Calculated properties

1. LuPb (No. 221): r2SCAN meta-GGA magnetic moment 0.00 μB per formula unit
2. MnI2 (P-3m1): rVV10 (remark: in its own antiferromagnetic order) magnetic moment 0.00 μB per formula unit
3. YNb2Ir3 (No. 123): r2SCAN meta-GGA magnetic moment 0.00 μB per formula unit
4. CeScSi (No. 139): DFT (PBEsol) (remark: doubtful) magnetic moment 1.02 μB per formula unit